Calculated properties

DFT (r2SCAN) run on triclinic Cu3Mo2O9 (space group P-1) finished: average on-site IFC (Cu) = 208 N/m, average on-site IFC (Mo) = 930 N/m, average on-site IFC (O) = 256 N/m
r2SCAN+rVV10 run on cubic Ga4Sb3As (space group P-43m) finished: average on-site IFC (Ga) = 134 N/m, average on-site IFC (Sb) = 161 N/m, average on-site IFC (As) = 152 N/m
r2SCAN+U+rVV10 run on CoTa2F12 (space group P-1) finished: average on-site IFC (Co) = 205 N/m, average on-site IFC (Ta) = 745 N/m, average on-site IFC (F) = 169 N/m
DFT (r2SCAN) run on orthorhombic TaMnP (space group Pnma) finished: average on-site IFC (Ta) = 202 N/m, average on-site IFC (Mn) = 199 N/m, average on-site IFC (P) = 239 N/m